First-principles data

[r²SCAN] TiZn₂Sn in P4/mmm: magnetic moment per formula unit = 0.00 μB
[r²SCAN] Co₄PdS₈ in C2/m: magnetic moment per formula unit = 0.00 μB